Computed values

Q: What does DFT-PBEsol give for ZrW3Re4N12 (C2/m)?
A: The volumetric mass density is 11.77 g cm⁻³, the formation energy with respect to competing phases is -30 meV per atom and the D(EF) is 0.33 per eV per atom.

Q: What does r2SCAN+rVV10 give for rocksalt SnS?
A: The volumetric mass density is 5.19 g cm⁻³, the cohesive energy of the solid is 3.70 eV/atom and the D(EF) is 0.01 per eV per atom.
In experiments on SnS (Pnma), the density is 5.08 g/cm³ (288 to 298 K) and the cohesive energy is 682 kJ/mol (heats of formation).

Task: estimate the DFT-PBEsol result for ZrAs2 (Pnma).
Answer: volumetric mass density 7.17 g cm⁻³, formation energy with respect to competing phases -110 meV per atom and D(EF) 0.12 per eV per atom

Q: What does DFT-r2SCAN give for Ag2 Hg1 S2 Se1 Sn1 Te1 (Cm, #8)?
A: The volumetric mass density is 6.042 g cm⁻³, the ⟨dNN⟩ is 2.546 Å, the a is 8.676 Å, the unit-cell edge length b is 8.319 Å, the c lattice constant is 7.476 Å and the cell angle beta (conventional cell) is 124.8 °.

Task: estimate the r2SCAN+rVV10 result for C2 K1 N4 Sr2 (P3m1, #156).
Answer: volumetric mass density 2.44 g cm⁻³, formation energy with respect to competing phases 144 meV per atom, cohesive energy of the solid 5.14 eV/atom and D(EF) 0.10 per eV per atom

Q: What does r2SCAN+rVV10 give for La2 Pb1 S4 (I-42d, #122)?
A: The volumetric mass density is 6.03 g cm⁻³, the formation energy with respect to competing phases is 4 meV per atom and the cohesive energy of the solid is 5.41 eV/atom.

Q: What does r2SCAN+rVV10 give for amorphous Ge2As3Se5 (remark: a learned potential made the glass)?
A: The mass per unit volume is 4.45 g cm⁻³.

Q: What does DFT-r2SCAN give for Ag3ZrF8 (Pm-3m)?
A: The volumetric mass density is 5.82 g cm⁻³.

Task: estimate the DFT-r2SCAN result for brannerite-type ZnV2O6.
Answer: volumetric mass density 4.36 g cm⁻³, formation energy with respect to competing phases 5 meV per atom and cohesive energy of the solid 5.43 eV/atom
Measurements on ZnV2O6 (C2) find a density of 4350 kg/m³.

Q: What does DFT-r2SCAN give for Al2 B2 Mn3 Re3 Y2 (Cm, #8)?
A: The volumetric mass density is 8.74 g cm⁻³, the formation energy with respect to competing phases is 91 meV per atom, the cohesive energy of the solid is 5.30 eV/atom and the D(EF) is 0.58 per eV per atom.

Task: estimate the DFT-r2SCAN result for Hg1 Ru1 Sc2 (Fm-3m, #225).
Answer: volumetric mass density 8.74 g cm⁻³, formation energy with respect to competing phases 141 meV per atom, cohesive energy of the solid 4.18 eV/atom and D(EF) 0.61 per eV per atom

Q: What does DFT-r2SCAN give for Au3 Bi1 Ca1 F2 (P4mm, #99)?
A: The volumetric mass density is 11.18 g cm⁻³, the formation energy with respect to competing phases is 219 meV per atom, the cohesive energy of the solid is 3.95 eV/atom and the D(EF) is 0.27 per eV per atom.